orthorhombic InGaPSb in P222₁ | PET-OMAD-S (machine-learned potential) | volume of the conventional unit cell 214.3 Å³ | number of formula units Z 2 | volume per atom 26.79 Å³
monoclinic Pb₂CuMoO₆ in C2/c | DFT-r2SCAN | cell volume (Z = 4) 700.8 Å³
monoclinic CoPtSi₂ in P2₁ | MACE-MPA-0 (machine-learned potential) | cell volume V 101.2 Å³ | number of atoms in the cell 8
rhombohedral Sc₂Ge₅ in R-3m | DFT-r2SCAN | unit cell volume (hexagonal axes) 448.6 Å³ | number of formula units Z 3
hexagonal Cs₂Be₂PAs in P-6m2 | PET-OMat-S (machine-learned potential) | cell volume V (6 atoms) 154.4 Å³
orthorhombic Sc₃Mo in Pnma | DFT-r2SCAN | volume of the unit cell (Z = 4) 354.2 Å³
fluorite CaF₂ | DFT-PBE | unit cell volume (12 atoms) 166.9 Å³
chalcopyrite ZnSiP₂ in I-42d | DFT-PBEsol | volume of the conventional unit cell (16 atoms) 299.3 Å³
Al4GeO8 in P-4m2 | DFT-HSE06 | unit-cell volume 119.9 Å³ | number of formula units Z 1
VGe2 in P6222 | AM05 | volume of the unit cell 128.8 Å³ | number of formula units Z 3
Na2(BF4)F in P2/c | DFT-r2SCAN | unit cell volume 225.0 Å³ | number of atoms in the cell 16
Tl5AsS4Cl2 in Amm2 | r2SCAN+rVV10 | unit cell volume (Z = 2) 697.2 Å³ | volume per atom 29.05 Å³
trigonal Ga₅InN₆ in P3m1 | GFN1-xTB (tight binding) | unit cell volume 162.9 Å³ | number of formula units Z 1
rhombohedral HgGa₄P₄Se in R3m | r2SCAN+rVV10 | conventional cell volume (hexagonal axes, Z = 3) 643.5 Å³
Li2BeTeBr2 in P3m1 | DFT-r2SCAN | volume of the unit cell (Z = 2) 289.1 Å³
hexagonal BaSr₂Y₆O₁₂ in P-6 | DFT-r2SCAN | volume of the unit cell 315.2 Å³ | number of atoms in the cell 21 | volume per atom 15.01 Å³
orthorhombic SbO(PO₄) in P2₁2₁2₁ | DFT-r2SCAN | conventional cell volume 372.1 Å³ | number of formula units Z 4
BaSrMgWO6 in F-43m | DFT-HSE06 | cell volume V 513.6 Å³ | number of formula units Z 4 | volume per atom 12.84 Å³
monoclinic Zn₄Hg₂Se₄TeS in Cm | DFT-HSE06 | unit cell volume (Z = 2) 612.4 Å³
rhombohedral Lu₄Co₃RuO₁₄ in R-3m | r2SCAN+U | unit cell volume (hexagonal axes, Z = 3) 707.5 Å³
ZrFe2Ge2 in I4/mmm | DFT-r2SCAN | unit-cell volume 153.9 Å³ | number of formula units Z 2 | volume per atom 15.39 Å³
trigonal GaAsHI in P3m1 | HSE06+D3 | conventional cell volume (4 atoms) 94.92 Å³ | volume per atom 23.73 Å³
triclinic C₂₂H₁₈Cl₂N₂Pd in P-1 | r2SCAN+rVV10 | unit cell volume 449.1 Å³ | number of atoms in the cell 45
orthorhombic Hg₄Br₅ClI₂ in Fmm2 | PET-OMAD-S+D3(BJ) (machine-learned potential) | unit cell volume 1503 Å³ | number of formula units Z 4